Simulation summary

Rb2VCl3F (100) (Immm), 8.4 Å thick film by PBEsol (remark: not the ground state) → maximum spin magnetic moment on a single atom 2.239 Bohr magnetons